First-principles data

Crystal & Symmetry & Method & Result & experiment \\
\hline
Mg3NiGa3Ge2 & P-62m & r²SCAN & energy above the convex hull 73 meV per atom; energy of cohesion 3.12 eV per atom; DOS at the Fermi level 0.16 per eV per atom; unrenormalized Sommerfeld coefficient γ$_{0}$ 3.33 mJ/(mol K²); density ρ 5.32 g/cm³ & - \\
Ba$_{3}$Rh$_{2}$In & P2$_{1}$/c & r²SCAN & energy above the convex hull 38 meV per atom; energy of cohesion 3.57 eV per atom; DOS at the Fermi level 0.47 per eV per atom; unrenormalized Sommerfeld coefficient γ$_{0}$ 6.60 mJ/(mol K²); density ρ 6.11 g/cm³ & - \\
ScAgAu2 & Pmmn & r²SCAN & energy above the convex hull 77 meV per atom; energy of cohesion 4.01 eV per atom; DOS at the Fermi level 0.44 per eV per atom; unrenormalized Sommerfeld coefficient γ$_{0}$ 4.16 mJ/(mol K²); density ρ 12.59 g/cm³; formation energy per atom including spin-orbit coupling -0.591 eV per atom & - \\
YIrSi3 & I4mm & r²SCAN & energy above the convex hull 5 meV per atom; energy of cohesion 5.88 eV per atom; DOS at the Fermi level 0.25 per eV per atom; unrenormalized Sommerfeld coefficient γ$_{0}$ 2.90 mJ/(mol K²); density ρ 7.12 g/cm³; formation energy per atom including spin-orbit coupling -0.823 eV per atom & - \\
SrPd$_{2}$ & P6$_{3}$/mmc & r²SCAN & energy above the convex hull 32 meV per atom; energy of cohesion 3.96 eV per atom; DOS at the Fermi level 0.22 per eV per atom; unrenormalized Sommerfeld coefficient γ$_{0}$ 1.53 mJ/(mol K²); density ρ 8.19 g/cm³ & SrPd2 (Cu2Mg type (C15), Fd-3m): density 8.474 g/cm³ \\
Ba$_{4}$YMg$_{5}$ & P4/mmm & r²SCAN & energy above the convex hull 41 meV per atom; energy of cohesion 2.12 eV per atom; DOS at the Fermi level 0.80 per eV per atom; unrenormalized Sommerfeld coefficient γ$_{0}$ 18.8 mJ/(mol K²); density ρ 3.28 g/cm³ & - \\
trinickel boride (Ni$_{3}$B) & I$\bar{4}$ & r²SCAN & energy above the convex hull 41 meV per atom; energy of cohesion 5.24 eV per atom; DOS at the Fermi level 0.67 per eV per atom; unrenormalized Sommerfeld coefficient γ$_{0}$ 6.28 mJ/(mol K²); density ρ 8.58 g/cm³ & Ni3B (Pnma): Sommerfeld coefficient 11.2 mJ/(mol K²) (single crystal), density 8.17 g/cm³ (298 K) \\
Sc$_{2}$PtGa$_{8}$ & P4/mmm & r²SCAN & energy above the convex hull 18 meV per atom; energy of cohesion 3.85 eV per atom; DOS at the Fermi level 0.32 per eV per atom; unrenormalized Sommerfeld coefficient γ$_{0}$ 8.2 mJ/(mol K²); density ρ 7.42 g/cm³; formation energy per atom including spin-orbit coupling -0.535 eV per atom & - \\